1. SnGe (space group I$\bar{4}$m2, No. 119): DFT-PBEsol volume of the unit cell 342.8 Å³, number of formula units Z 6, volume per atom 28.57 Å³
2. Sn (space group Ia$\bar{3}$, No. 206): DFT-PBEsol volume of the unit cell (16 atoms) 498.6 Å³
3. AsP (space group P$\bar{3}$m1, No. 164): r²SCAN+D4 volume of the unit cell (Z = 2) 93.98 Å³
4. MgPt$_3$Ga$_3$ (space group Ia$\bar{3}$d, No. 230): DFT-r2SCAN volume of the unit cell (112 atoms) 1793 Å³
5. Y$_3$Co$_3$Sn (space group Cmcm, No. 63): MACE-MPA-0 (machine-learned potential) volume of the unit cell 563.9 Å³, number of formula units Z 4, volume per atom 20.14 Å³
6. Rh$_4$Ni$_2$In$_2$BC (space group I4/mmm, No. 139): DFT-r2SCAN volume of the unit cell (Z = 2) 260.4 Å³, volume per atom 13.02 Å³
7. Sc$_3$RhB$_2$ (space group Cm, No. 8): DFT-r2SCAN volume of the unit cell 2312 Å³, number of atoms in the cell 156
8. BeGaPSe (space group R3m): DFT-r2SCAN volume of the unit cell (hexagonal axes) 227.5 Å³, number of atoms in the cell 12
9. In$_2$SbAs (space group P$\bar{4}$m2, No. 115): PBE+D3(BJ) volume of the unit cell 128.2 Å³, number of formula units Z 1
10. Zn$_3$Pb$_5$S$_8$ (space group Pm, No. 6): DFT-r2SCAN volume of the unit cell (Z = 1) 427.8 Å³
11. Hf3Ti3In2 (space group C222): DFT-r2SCAN volume of the unit cell 318.9 Å³, number of atoms in the cell 16
12. SrPdCl$_6$ (space group R$\bar{3}$m, No. 166): PET-MAD-S 1.6 (machine-learned potential) (remark: doubtful: it relaxed to a cell whose proportions differ from the given one's by over 8%) volume of the unit cell (hexagonal axes, Z = 3) 718.4 Å³, volume per atom 29.93 Å³
13. AgGa$_2$AsTe$_2$ (space group I$\bar{4}$m2, No. 119): DFT-HSE06 volume of the unit cell (Z = 2) 336.6 Å³
14. Ba$_3$Sc$_2$ZrO$_9$ (space group P$\bar{3}$m1, No. 164): HSEsol+SOC volume of the unit cell 213.8 Å³, number of atoms in the cell 15
15. CoSn (space group Pm-3m): PET-OMat-S (machine-learned potential) volume of the unit cell (2 atoms) 31.40 Å³
16. GaBiO$_4$ (space group Cmmm, No. 65): MACE-MPA-0 (machine-learned potential) volume of the unit cell 149.2 Å³, number of atoms in the cell 12
17. BaCaTi$_2$O$_6$ (space group R3m, No. 160): SevenNet-l3i5+D3(BJ) (machine-learned potential) volume of the unit cell (hexagonal axes) 372.2 Å³, number of atoms in the cell 30
18. SrZnOS (space group P6$_3$mc, No. 186): DFT-r2SCAN volume of the unit cell (Z = 2) 153.4 Å³
19. MgAuScS$_3$ (space group P3m1, No. 156): DFT-r2SCAN volume of the unit cell (12 atoms) 275.8 Å³
20. Sc$_2$CoIn (space group P4/mmm, No. 123): DFT-r2SCAN volume of the unit cell (Z = 1) 76.44 Å³
21. NaPF$_6$ (space group P6$_3$22, No. 182): DFT-PBEsol volume of the unit cell 784.3 Å³, number of atoms in the cell 48
22. NaLiAl$_2$S$_4$ (space group Pc, No. 7): DFT-r2SCAN volume of the unit cell 344.6 Å³, number of formula units Z 2, volume per atom 21.54 Å³
23. tetragonal barium strontium hafnium oxide BaSrHf₂O₆ (space group P4/mmm, No. 123): DFT-PBE volume of the unit cell 146.0 Å³, number of formula units Z 1
24. Mg$_3$Al$_2$N$_4$ (space group C2/c, No. 15): PET-OMAD-S+D3(BJ) (machine-learned potential) volume of the unit cell 378.3 Å³, number of formula units Z 4